First-principles data

Crystal & Space group & System & Functional & Result \\
\hline
Ca$_{3}$(SeO$_{4}$)(TeO$_{3}$)$_{2}$ & P2$_{1}$ & at a temperature of 300 K & DFT (r2SCAN) & phonon thermal conductivity 0.88 W/(m·K); phonon thermal conductivity of the isotopically pure crystal 0.88 W/(m·K); lattice thermal conductivity at a crystallite size of 100 nm 0.83 W/(m·K); phononic thermal diffusivity 0.43 mm²/s; constant-volume heat capacity 2.06 MJ/(m³ K); heat-capacity-weighted anharmonic phonon linewidth as a percentage of frequency 6.3 \\
Fe$_{6}$O$_{7}$F$_{5}$ & Pm & - & r²SCAN+U & spontaneous magnetization 0.059 T \\
AcSnRuO$_{6}$ & P$\bar{3}$1c & - & DFT (r2SCAN) & Weiss constant θ -110 K \\
NaGdTe2 & R-3m & - & r²SCAN+rVV10 & magnetization M 0.0 μB/atom \\